Computed values

LaAgSe2 in P-42_1m / r2SCAN+rVV10 / enthalpy of formation: -1.48 eV atom⁻¹
Al3AsSb2 in I-4m2 / PET-OMat-S+D3(BJ) (machine-learned potential) / enthalpy of formation: -0.15 eV atom⁻¹
YFeSi in P-62m / r2SCAN / enthalpy of formation: -0.51 eV atom⁻¹
La2FeSi3 in Fmmm / r2SCAN / enthalpy of formation: -0.66 eV atom⁻¹
Cs2BaTlSb2 in Pmc2_1 / r2SCAN+rVV10 / enthalpy of formation: -0.72 eV atom⁻¹
NiTi2Ge2 in C2/m / SevenNet-l3i5 (machine-learned potential) / enthalpy of formation: -0.67 eV atom⁻¹
CaPdAuGa2 in I-4m2 / PET-OMat-S (machine-learned potential) / enthalpy of formation: -0.62 eV atom⁻¹
CuAl5Te8 in F-43m / r2SCAN+rVV10 / enthalpy of formation: -0.43 eV atom⁻¹
K4Si23 in Pm-3n / vdW-DF-cx / enthalpy of formation: -0.05 eV atom⁻¹
Cs2Sc2Bi2S in I4/mmm / SOGGA (remark: doubtful: it includes the strain energy of another functional's geometry) / enthalpy of formation: -0.97 eV atom⁻¹
HfGeAs2 in R-3m / r2SCAN+rVV10 / enthalpy of formation: -0.45 eV atom⁻¹
CaCo(AsO4)F in C2/c / r2SCAN+U / enthalpy of formation: -2.29 eV atom⁻¹
Y4AlGe4 in C2/m / r2SCAN / enthalpy of formation: -0.89 eV atom⁻¹
Zr2PTe2 in R-3m / r2SCAN+rVV10 / enthalpy of formation: -1.29 eV atom⁻¹
LiScTiO4 in Imma / r2SCAN / enthalpy of formation: -3.28 eV atom⁻¹
NaAu(CN3S2)2·3H2O in P-1 / r2SCAN+rVV10 / enthalpy of formation: -0.33 eV atom⁻¹
rock salt cobalt(II) oxide in Fm-3m / B3LYP / enthalpy of formation: -1.43 eV atom⁻¹; vs expt.: formation enthalpy -1.24 eV/atom (cubic, 298 K)
NaBeAs in P6_3/mmc / r2SCAN+D3(BJ) / enthalpy of formation: -0.53 eV atom⁻¹
Mg3CdO4 in R-3m / r2SCAN / enthalpy of formation: -2.55 eV atom⁻¹
SrRh2Al8 in Pbam / r2SCAN / enthalpy of formation: -0.63 eV atom⁻¹
CuZnP4O12 in C2/c / r2SCAN+U / enthalpy of formation: -2.19 eV atom⁻¹
La2NiPtC in P4/mmm / r2SCAN / enthalpy of formation: -0.62 eV atom⁻¹
Sc2WO6 in P42/mnm / HSE06 / enthalpy of formation: -3.04 eV atom⁻¹
AlCrTaO6 in P4_2nm / r2SCAN+U / enthalpy of formation: -2.84 eV atom⁻¹
MnTeO4 in Cmmm / r2SCAN+U / enthalpy of formation: -1.48 eV atom⁻¹
K2SbAs in Amm2 / r2SCAN+rVV10 / enthalpy of formation: -0.53 eV atom⁻¹
Y11Fe4Ga9 in Cmmm / r2SCAN / enthalpy of formation: -0.41 eV atom⁻¹
CuAuBi2Te6 in Cm / r2SCAN / enthalpy of formation: -0.10 eV atom⁻¹
tetragonal europium orthovanadate in I4_1/amd / r2SCAN / enthalpy of formation: -3.00 eV atom⁻¹
Rb2TeBr4F2 in C2/m / r2SCAN+rVV10 / enthalpy of formation: -1.63 eV atom⁻¹
orthorhombic tungsten ditelluride, no spin / r2SCAN+D4 / enthalpy of formation: -0.12 eV atom⁻¹; vs expt.: WTe2 (Pmn21): formation enthalpy -38 kJ/mol (single crystal, 298.15 K, fluorine combustion calorimetry)
KLi3U4S12 in Im-3 / r2SCAN / enthalpy of formation: -1.53 eV atom⁻¹